Simulation summary

tetragonal SrPdBi in I41md by r²SCAN+rVV10 -> unscreened Drude plasma energy 3.50 eV, smallest principal Drude plasma energy ħω_p 3.16 eV, position of the lowest plasmon resonance 10.81 eV, LSPR quality factor −ε′/ε″ (λ = 633 nm) 0.21, total solar absorptance of an opaque surface 54 %
hexagonal ZnMoN2 in P63/mmc, T = 300 K by DFT-r2SCAN -> 50% thermal conductivity accumulation frequency 164 cm-1, 90% thermal conductivity accumulation frequency 294 cm-1
orthorhombic AgGaTeSe in I212121, electron transport by HSE06 + spin-orbit coupling -> Seebeck coefficient S at T = 300 K and doping concentration 1e+18 cm⁻³ -217 uV/K, Seebeck coefficient S at T = 300 K and doping concentration 1e+19 cm⁻³ -74 uV/K, Seebeck coefficient S at T = 300 K and doping concentration 1e+20 cm⁻³ -21 uV/K
tetragonal FeN (iron mononitride) in P42/mnm by DFT-r2SCAN -> net spin moment 0.00 Bohr magnetons per atom
CaB2O4(001)/CuInSe2(110) junction by r²SCAN+rVV10 -> W_sep 0.364 J/m², minimum interfacial distance 2.16 Å, dipole-induced potential shift at the interface -0.752 eV
tetragonal BaCu2O2 in I41/amd, interstitial Cu, under the most favorable growth conditions for the defect by r²SCAN with HSE06 band edges -> charge-state +1 formation energy (EF at the VB maximum) 0.34 eV
(001) monoclinic Ho3Cu7Si4 surface in C2/m by DFT-r2SCAN -> vacuum work function 3.89 eV
cubic MgB12 (magnesium dodecaboride) in Fm-3m by DFT-r2SCAN -> ΔE_hull 90 meV atom⁻¹, E_coh 5.86 eV per atom, calculated density 2.50 g/cc [measured: MgB12 (phase not stated): density 2.44 g/cm³ (pycnometry)]
monoclinic C14H8Li2O4 (dilithium biphenyldicarboxylate) in P21/c, electron transport by HSE06 + spin-orbit coupling -> Seebeck coefficient S at T = 600 K and doping concentration 1e+18 cm⁻³ -737 uV/K, Seebeck coefficient S at T = 600 K and doping concentration 1e+19 cm⁻³ -538 uV/K, Seebeck coefficient S at T = 600 K and doping concentration 1e+20 cm⁻³ -340 uV/K, Seebeck coefficient S at T = 600 K and doping concentration 1e+21 cm⁻³ -137 uV/K
triclinic K2ZnSb(SH)S3 in P-1, mobile holes (h⁺) by r²SCAN + spin-orbit coupling -> Seebeck coefficient S at T = 900 K and doping concentration 1e+18 cm⁻³ 788 uV/K, Seebeck coefficient S at T = 900 K and doping concentration 1e+19 cm⁻³ 590 uV/K, Seebeck coefficient S at T = 900 K and doping concentration 1e+20 cm⁻³ 392 uV/K, Seebeck coefficient S at T = 900 K and doping concentration 1e+21 cm⁻³ 195 uV/K
monoclinic Y4GeTe4 in C2/m by r²SCAN+rVV10 -> root-mean-square displacement of yttrium atoms along a at 298 K 0.091 Å, rms displacement u_rms of Y along [010] at T = 298 K 0.087 Å, square root of the c-axis mean-square displacement (MSD) of Y at 298 K 0.091 Å, root-mean-square displacement of germanium atoms along a at 298 K 0.083 Å, rms displacement u_rms of Ge along [010] at T = 298 K 0.079 Å, square root of the c-axis mean-square displacement (MSD) of Ge at 298 K 0.083 Å
hexagonal Ca3CuAl3Sn2 in P-62m by DFT-r2SCAN -> calculated band gap in the presence of spin-orbit coupling 0.00 eV